Computed values

We ran r²SCAN on the 193Ir Mössbauer spectrum of Sc3IrAu2 (P4/mmm) and found that its iridium isomer shift referenced to metallic iridium is 1.30 mm/s.